Simulation summary

AlPd2Sn [#26], 1 + 1 superlattice | HSEsol+SOC | density of states within about 0.4 eV of the Fermi level 0.224 states/eV per atom